Calculated properties

[LDA] LiAu₂ (Fd3̄m): electronic density of states near the Fermi level (within about 0.4 eV) = 0.270 states/eV per atom
[HISS] Nb₄Mn₄Ni₄Zn₃Ga (P4̄3m): electronic density of states near the Fermi level (within about 0.4 eV) = 0.255 states/eV per atom
[BEEF-vdW] Sc2Mn2CSi2 (I4/mmm), Nb substituting for Sc, 1 in 10: electronic density of states near the Fermi level (within about 0.4 eV) = 0.755 states/eV per atom, degree of spin polarisation around E_F = -5.10 %, net spin magnetic moment per cell = 8.597 μ_B, highest spin moment of any atom = 1.364 μ_B
[HSE06] AgInTeSe (P1): electronic density of states near the Fermi level (within about 0.4 eV) = 0.271 states/eV per atom
[rev-vdW-DF2] ω-tungsten diboride, Ga-for-B substitution (site 1 of 3), 3.12% Ga-doped: electronic density of states near the Fermi level (within about 0.4 eV) = 0.281 states/eV per atom